formula & space group & method & remark & result \\
\hline
tetragonal BaO$_{4}$W & - & PBE0+SOC & - & conventional cell volume (24 atoms) 406.4 Å³ \\
As$_{3}$CTi$_{5}$ & P6$_{3}$/mcm, #193 & r²SCAN & - & conventional cell volume 255.4 Å³; number of formula units Z 2 \\
magnesium cadmium oxide (Mg$_{2}$CdO$_{3}$) & P2/m, #10 & r2SCAN-L & - & conventional cell volume 129.5 Å³; number of atoms in the cell 12; volume per atom 10.79 Å³ \\
BaO$_{5}$Si$_{2}$ & Pnma, #62 & r²SCAN & - & conventional cell volume 483.5 Å³; number of atoms in the cell 32 \\
Al$_{3}$Ga$_{3}$N$_{2}$P$_{4}$ & P3m1, #156 & HSE & - & conventional cell volume 203.0 Å³; number of formula units Z 1 \\
BaV$_{2}$O$_{6}$·H$_{2}$O & P2$_{1}$2$_{1}$2$_{1}$, #19 & BLYP & it relaxed far from the starting structure & conventional cell volume 749.8 Å³; number of atoms in the cell 48 \\
hafnium boride (Hf$_{2}$B) & R3m, #160 & vdW-DF2 & - & conventional cell volume (hexagonal axes, Z = 6) 303.4 Å³ \\
BeZn3S4 & Amm2 & SevenNet-0 (machine-learned potential) & - & conventional cell volume 300.0 Å³; number of formula units Z 2; volume per atom 18.75 Å³ \\
RbNa3SiO4 & C2/c & r²SCAN & - & conventional cell volume (Z = 4) 501.1 Å³ \\
Sr$_{2}$Zn$_{3}$ intermetallic & Immm, #71 & MACE-MPA-0 (machine-learned potential) & - & conventional cell volume 269.9 Å³; number of atoms in the cell 10; volume per atom 26.99 Å³ \\
magnesium sulfide (Mg$_{3}$S$_{2}$) & R32, #155 & GGA-PBE & - & conventional cell volume (hexagonal axes, Z = 3) 317.9 Å³ \\
ordered CaMg$_{1.5}$Cd$_{0.5}$ & P6$_{3}$/mmc, #194 & r²SCAN & - & conventional cell volume 323.0 Å³; number of atoms in the cell 12 \\
Mo3W & Fm-3m & GGA-PBEsol & - & conventional cell volume 246.8 Å³; number of atoms in the cell 16 \\
YAl4 & Imma & PET-OMat-S (machine-learned potential) & - & conventional cell volume 381.6 Å³; number of atoms in the cell 20 \\
plutonium hydride (PuH$_{3}$) & P6$_{3}$/mmc, #194 & GGA-PBEsol & - & conventional cell volume (Z = 2) 76.47 Å³ \\
Pb3CdS4 & P4/mmm & PET-MAD-S 1.6 (machine-learned potential) & - & conventional cell volume (8 atoms) 202.4 Å³ \\